## HfNb in P21/m
DFT-r2SCAN results
resistivity–mean free path product along the worst axis: 10.5 ×10⁻¹⁶ Ω m²

## orthorhombic GaGe2Mg2Y in #26
DFT-r2SCAN results
resistivity–mean free path product along the worst axis: 28.7 ×10⁻¹⁶ Ω m²

## orthorhombic GeMoZr in #62
DFT-r2SCAN results
resistivity–mean free path product along the worst axis: 30.6 ×10⁻¹⁶ Ω m²

## hexagonal CuHoPb in #194
DFT-r2SCAN results
resistivity–mean free path product along the worst axis: 41.6 ×10⁻¹⁶ Ω m²

## hexagonal Ga6Mg5 in #193
DFT-r2SCAN results
resistivity–mean free path product along the worst axis: 23.0 ×10⁻¹⁶ Ω m²

## triclinic RhRuTe6 in #2
r2SCAN+rVV10 results
resistivity–mean free path product along the worst axis: 39.7 ×10⁻¹⁶ Ω m²

## Ba7Pd4Pt in Cm
DFT-r2SCAN results
resistivity–mean free path product along the worst axis: 51.2 ×10⁻¹⁶ Ω m²

## LaPdAl5 in P4/mmm
DFT-r2SCAN results
resistivity–mean free path product along the worst axis: 26.3 ×10⁻¹⁶ Ω m²